DFT results

With r2SCAN, we obtain for Y<sub>4</sub>Si<sub>3</sub> [I-43d, No. 220] a formation energy of -0.83 eV atom⁻¹.